Formula & Space group & Method & Result \\
\hline
KRbAl2S4 & Pm & GGA-PBEsol & volume of the conventional unit cell 240.0 Å³; number of formula units Z 1 \\
AgCuInCl6 & C2 & r²SCAN & volume of the conventional unit cell (18 atoms) 418.0 Å³ \\
HfZr2TiN4 & Cmmm & HISS & volume of the conventional unit cell 178.5 Å³; number of formula units Z 2 \\
Rb2InBiIBr5 & P1 & r²SCAN & volume of the conventional unit cell 414.9 Å³; number of atoms in the cell 10; volume per atom 41.49 Å³ \\
Pt2PdZn4 & I4/mmm & PET-OMAD-S (machine-learned potential) & volume of the conventional unit cell 213.1 Å³; number of atoms in the cell 14 \\
Fe2Ni2AsP & R-3m & PET-OMat-S (machine-learned potential) & volume of the conventional unit cell (hexagonal axes) 225.4 Å³; number of formula units Z 3 \\
Y3AlN4 & Cmmm & CHGNet 0.3.0 (machine-learned potential) & volume of the conventional unit cell 215.3 Å³; number of atoms in the cell 16 \\
SrPdZn & Pnma & GGA-PBE & volume of the conventional unit cell 274.3 Å³; number of formula units Z 4 \\
Zr2AlSi & Pmmn & r²SCAN & volume of the conventional unit cell (Z = 2) 150.2 Å³ \\
NaLiIn2Te4 & I-4 & r2SCAN+D3(BJ) & volume of the conventional unit cell 563.6 Å³; number of formula units Z 2 \\
HfNbTi2O8 & Cmmm & GGA-PBEsol & volume of the conventional unit cell 269.5 Å³; number of formula units Z 2 \\
AlH3 & R-3c & GGA-PBE & volume of the conventional unit cell (hexagonal axes, 24 atoms) 205.2 Å³ \\
Ni5RhGa2 & Pbam & r²SCAN & volume of the conventional unit cell 186.1 Å³; number of formula units Z 2 \\
NaNi3S3 & P6_3/m & r2SCAN+rVV10 & volume of the conventional unit cell 221.2 Å³; number of atoms in the cell 14 \\
PbHg3SSe3 & P3m1 & optB88-vdW & volume of the conventional unit cell 253.4 Å³; number of formula units Z 1 \\
ZrAuIn & F-43m & r²SCAN & volume of the conventional unit cell 270.7 Å³; number of atoms in the cell 12 \\